Computed values

As3 Be2 N9 Zn4 in Cmc21 / HSE / volume of the conventional unit cell (Z = 4): 755.3 Å³ / volume per atom: 10.49 Å³
V5W4Rh in P4/mmm / r²SCAN / volume of the conventional unit cell (Z = 1): 142.8 Å³
TaNbNi4Al6 in I4/mmm / GGA-PBEsol / volume of the conventional unit cell: 317.4 Å³ / number of atoms in the cell: 24 / volume per atom: 13.22 Å³
Nd10 O1 Se14 in I41/acd / r²SCAN+rVV10 / volume of the conventional unit cell (200 atoms): 5068 Å³